Computed values

Crystal & Symmetry & Method & D(E$_F$) [per eV per atom] \\
\hline
rhombohedral LaY$_3$Co$_8$ & R3m & r2SCAN & 0.61 \\